First-principles data

| formula | symmetry | theory | remark | magnetic moment per formula unit [μB] |
|---|---|---|---|---|
| Ti<sub>2</sub>H<sub>3</sub> | P-4m2 | DFT (PBE) | - | 0.00 |
| AlTi<sub>2</sub>N<sub>3</sub> | Immm | r2SCAN meta-GGA | - | 0.00 |
| Mn<sub>5</sub>Ge<sub>3</sub> | P6<sub>3</sub>/mcm | r2SCAN meta-GGA | - | 15.35 |
| Rb<sub>2</sub>CO<sub>3</sub> | C2/c | DFT (PBE) | - | 0.00 |
| Zn2TiON2 | P21 | r2SCAN meta-GGA | - | 0.00 |
| GdZnGa | P6<sub>3</sub>/mmc | r2SCAN meta-GGA | - | 7.38 |
| Ni7Li3Cu2 | Pmm2 | DFT (PBEsol) | another spin order may be lower | 2.34 |
| LaNiGeSi | Pnma | DFT (PBE) | - | 0.00 |
| CsCl-type FeAl | - | DFT (PBEsol) | other calculations of this phase find no net moment | 0.72 |
| ErFeO3 | Pnma | PBE0 | in its own antiferromagnetic order; 4f moments left out | 0.00 |
| MnCo<sub>6</sub>Si | Amm2 | r2SCAN meta-GGA | - | 13.91 |
| LaNiAs | P-6m2 | DFT (PBE) | - | 0.00 |
| Hg4BeSe5 | I-4 | HSEsol | - | 0.00 |
| Ce3Tl5 | Cmcm | r2SCAN meta-GGA | - | 0.00 |
| Mg<sub>6</sub>As | Pmm2 | r2SCAN meta-GGA | - | 0.00 |
| PtSbSe | P213 | r2SCAN meta-GGA | - | 0.00 |
| Ba<sub>2</sub>SrNdRu<sub>2</sub>Ta<sub>2</sub>O<sub>12</sub> | P4<sub>2</sub>/nnm | r2SCAN meta-GGA | 4f moments left out; the magnetic order is undecided | 1.0 |
| Heusler MnRh2Ge | Fm-3m | r2SCAN meta-GGA | - | 5.02 |
| Mn<sub>5</sub>Fe<sub>6</sub>Si | Immm | BEEF-vdW | another spin order may be lower | 17.13 |
| CoMo3 | C2/m | DFT (PBEsol) | another spin order may be lower | 1.25 |
| FeCoGa | I4mm | r2SCAN meta-GGA | other calculations of this phase find no net moment | 4.31 |
| ZnNi8Co3(PO4)8 | P1 | r²SCAN+U | the magnetic order is undecided | 3.00 |
| Fe5Pt4Pd | P2/m | vdW-DF | another spin order may be lower | 16.06 |
| GaAlO<sub>3</sub> | R-3 | r2SCAN meta-GGA | - | 0.00 |
| ScTa2C3 | P-3m1 | r2SCAN meta-GGA | - | 0.00 |
| Ni2Al3Si | P-4m2 | r2SCAN meta-GGA | - | 0.00 |
| CoFe | R-3m | DFT-LDA | - | 4.22 |
| KClO<sub>3</sub> phase II | - | r2SCAN meta-GGA | - | 0.00 |
| MnGaN2 | Pna21 | r2SCAN meta-GGA | - | 0.00 |
| BaBe2As2 | I4/mmm | r²SCAN+rVV10 | - | 0.00 |
| Li2Hg3PbBi4 | P4/mmm | r²SCAN+rVV10 | - | 0.00 |
| CoPtCu<sub>3</sub> | Cm | r²SCAN+rVV10 | another spin order may be lower | 1.86 |